Computed values

trigonal Ac3 B2 Li1 O8 (space group P-3m1, #164)
functional: DFT (r2SCAN)
O 2p orbital occupancy per atom: 4.8
barycentre of the filled part of the O 2p band referenced to the valence band edge Ev: -2.11 eV

rhombohedral Ca3 I8 Sn1 (space group R-3m, #166)
functional: r2SCAN+rVV10
Sn 5s orbital occupancy per atom: 2.0
barycentre of the filled part of the Sn 5s band referenced to the valence band edge Ev: -5.28 eV
Sn 5p orbital occupancy per atom: 1.7
I 5p orbital occupancy per atom: 5.6
barycentre of the filled part of the I 5p band referenced to the valence band edge Ev: -2.09 eV

orthorhombic Al2 Ba6 Mg1 (space group Immm, #71)
functional: DFT (r2SCAN)
Ba 5p orbital occupancy per atom: 6.0
barycentre of the filled part of the Ba 5p band referenced to the Fermi energy: -14.50 eV
Al 3p orbital occupancy per atom: 3.1
barycentre of the filled part of the Al 3p band referenced to the Fermi energy: -1.08 eV

hexagonal In2 Nb3 S2 Se4 (space group P-6m2, #187)
functional: r2SCAN+rVV10
In 5s orbital occupancy per atom: 1.6
barycentre of the filled part of the In 5s band referenced to the Fermi energy: -3.98 eV
In 5p orbital occupancy per atom: 1.3
Nb 4d orbital occupancy per atom: 4.2
barycentre of the filled part of the Nb 4d band referenced to the Fermi energy: -2.68 eV
Se 4p orbital occupancy per atom: 4.3

rhombohedral Cs2 Np1 O6 Y1 (space group R-3m, #166)
functional: DFT (r2SCAN)
Cs 5p orbital occupancy per atom: 5.9
barycentre of the filled part of the Cs 5p band referenced to the valence band edge Ev: -6.81 eV
Y 4d orbital occupancy per atom: 1.2
barycentre of the filled part of the Y 4d band referenced to the valence band edge Ev: -2.70 eV
Np 6d orbital occupancy per atom: 1.7
barycentre of the filled part of the Np 6d band referenced to the valence band edge Ev: -3.32 eV

tetragonal Al3 Au1 Ba2 Ga4 (space group P-4m2, #115)
functional: DFT (r2SCAN)
Ba 5p orbital occupancy per atom: 5.9
barycentre of the filled part of the Ba 5p band referenced to the Fermi energy: -13.41 eV
Au 5d orbital occupancy per atom: 9.6
barycentre of the filled part of the Au 5d band referenced to the Fermi energy: -4.70 eV
Ga 4s orbital occupancy per atom: 1.2
barycentre of the filled part of the Ga 4s band referenced to the Fermi energy: -6.34 eV

cubic Cu6 Ge1 S8 Ti1 (space group F-43m, #216)
functional: DFT (r2SCAN)
Ge 4p orbital occupancy per atom: 2.1
S 3p orbital occupancy per atom: 4.8
barycentre of the filled part of the S 3p band referenced to the Fermi energy: -3.80 eV

monoclinic Al1 O6 Sc1 Y2 (space group P21/c, #14)
functional: DFT (r2SCAN)
O 2p orbital occupancy per atom: 5.0
barycentre of the filled part of the O 2p band referenced to the valence band edge Ev: -1.83 eV

monoclinic I3 P2 Sb1 Sr6 (space group C2/m, #12)
functional: r2SCAN+rVV10
Sb 5s orbital occupancy per atom: 1.7
barycentre of the filled part of the Sb 5s band referenced to the valence band edge Ev: -7.40 eV
Sb 5p orbital occupancy per atom: 5.0
barycentre of the filled part of the Sb 5p band referenced to the valence band edge Ev: -0.39 eV
P 3p orbital occupancy per atom: 5.0
barycentre of the filled part of the P 3p band referenced to the valence band edge Ev: -0.72 eV

monoclinic Al11 Ir1 Y1 (space group C2/m, #12)
functional: DFT (r2SCAN)
Y 4d orbital occupancy per atom: 2.2
barycentre of the filled part of the Y 4d band referenced to the Fermi energy: -2.67 eV
Ir 5d orbital occupancy per atom: 8.2
barycentre of the filled part of the Ir 5d band referenced to the Fermi energy: -4.00 eV
Al 3p orbital occupancy per atom: 2.1
barycentre of the filled part of the Al 3p band referenced to the Fermi energy: -4.54 eV

trigonal Cs1 H1 K1 P1 (space group P3m1, #156)
functional: r2SCAN+rVV10
H 1s orbital occupancy per atom: 1.0
barycentre of the filled part of the H 1s band referenced to the valence band edge Ev: -6.48 eV

monoclinic C16H16N2O4Se (space group C2/c, #15)
functional: r2SCAN+rVV10
C 2p orbital occupancy per atom: 2.7
barycentre of the filled part of the C 2p band referenced to the valence band edge Ev: -5.54 eV
H 1s orbital occupancy per atom: 0.7
barycentre of the filled part of the H 1s band referenced to the valence band edge Ev: -6.48 eV
O 2p orbital occupancy per atom: 4.7
barycentre of the filled part of the O 2p band referenced to the valence band edge Ev: -4.14 eV